First-principles data

Formula  Symmetry  Case  Method  Remark  Result  expt.
RuCoCaSi2  I-4m2, tetragonal  -  r²SCAN  -  EFG tensor eigenvalue Vzz for Ca -2.68 ×10²¹ V/m²; (Vxx − Vyy)/Vzz at the Ca site 0.00; magnitude of e²qQ/h at the Ca site 2.65 MHz; highest-frequency Ca NQR line 0.567 MHz; EFG tensor eigenvalue Vzz for Co -0.31 ×10²¹ V/m²; (Vxx − Vyy)/Vzz at the Co site 0.00  -
RuCuCa2O6  P21/c, monoclinic  at 600 K  r²SCAN  -  lattice thermal conductivity κL 2.6 W/(m K); kL (no isotope scattering) 2.6 W/(m K); κL at 100 nm grain size 2.3 W/(m K); lattice thermal diffusivity αL 0.73 mm²/s; isochoric heat capacity per unit volume 3.52 MJ/(m³ K); heat-capacity-weighted mean anharmonic linewidth relative to frequency (%) 6.3  -
triclinic WCuO4  -  on the r2SCAN structure  HISS  -  theoretical VBM–CBM gap 4.5 eV  band gap 2.3 eV
IrYB4  Cmmm, orthorhombic  -  r²SCAN  -  ⟨q_Bader⟩(Y) 1.82 e; ⟨q_Bader⟩(Ir) -0.39 e; ⟨q_Bader⟩(B) -0.36 e  -
TmLu3Al8  R3m  -  r2SCAN, from the Fermi surface  -  ⟨ħω_p⟩ 3.95 eV  -
a-Al2O3-SrO-TiO2 (molar ratio 43.9:36:20.1)  -  -  r2SCAN+rVV10  a learned potential made the glass; this method failed its lab check; its conductivities tend to be low  AF thermal conductivity at 100 K 0.432 W/(m K); AF thermal conductivity at 150 K 0.622 W/(m K); AF thermal conductivity at 200 K 0.761 W/(m K); AF thermal conductivity at 250 K 0.862 W/(m K); AF thermal conductivity at 400 K 1.03 W/(m K); AF thermal conductivity at 500 K 1.09 W/(m K)  -
Ca6MgIn3  P21/m  -  r²SCAN  -  minimum Ca–In interatomic distance 3.24 Å; minimum Ca–Mg interatomic distance 3.32 Å; dNN(Ca–Ca) 3.45 Å  -
Ag2Pd6Pt  C2/m, monoclinic  -  r²SCAN  -  minimum interatomic distance 2.755 Å  -